crystal, space group, theory, result
Ge5C3, P-43m, DFT-PBEsol, unit cell volume (8 atoms) 114.4 Å³
HfMgO₃, "R3c, No. 161", DFT-r2SCAN, unit cell volume (hexagonal axes) 340.8 Å³; number of atoms in the cell 30
Al₂BGaP₄, "P3m1, No. 156", GFN1-xTB (tight binding), unit cell volume 154.9 Å³; number of atoms in the cell 8
Y2Pt2AsSb, R3m, r2SCAN+rVV10, unit cell volume (hexagonal axes) 407.3 Å³; number of formula units Z 3
Ga₂S₂Te, "I4₁md, No. 109", DFT-HSE06, unit cell volume 524.8 Å³; number of formula units Z 4
B2 BrTl, -, r2SCAN+rVV10, unit cell volume (2 atoms) 61.46 Å³
CaSe₂Te, "P4mm, No. 99", DFT (LDA), unit cell volume (4 atoms) 102.0 Å³
MgO₂Zn, "P3m1, No. 156", r2SCAN+D3(BJ), unit cell volume 46.75 Å³; number of formula units Z 1
MoSb₂Se, "P2₁/c, No. 14", DFT-r2SCAN, unit cell volume 812.5 Å³; number of formula units Z 8; volume per atom 25.39 Å³
B4N3As, Pmm2, PBE+D3(BJ), unit cell volume 86.97 Å³; number of formula units Z 1
Cd2HgMgS4, Pmm2, PET-OMat-S (machine-learned potential), unit cell volume 204.2 Å³; number of formula units Z 1
In₄Mo₂Sc, "I4/mmm, No. 139", DFT-PBEsol, unit cell volume 274.9 Å³; number of formula units Z 2
Na3Bi, Fm-3m, DFT-r2SCAN, unit cell volume (16 atoms) 440.0 Å³; volume per atom 27.50 Å³
FHZn, "F4̄3m, No. 216", DFT-r2SCAN, unit cell volume (Z = 4) 115.8 Å³; volume per atom 9.648 Å³
CaMg₂NP, "P4/mmm, No. 123", r2SCAN+D3(BJ), unit cell volume 81.58 Å³; number of atoms in the cell 5
Au₅Mn₂Pd₅, "C2/m, No. 12", r2SCAN+rVV10, unit cell volume (Z = 2) 376.6 Å³; volume per atom 15.69 Å³